Computed values

crystal	symmetry	functional	net moment [μB/formula unit]
MnSrCl$_4$	I4$_1$/a	r2SCAN+U+rVV10	0.00